Calculated properties

Crystal & Symmetry & Functional & Conventional cell volume (Z = 1) [Å³] \\
\hline
Hf2TiN3 & P-3m1 & r2SCAN meta-GGA & 65.58 \\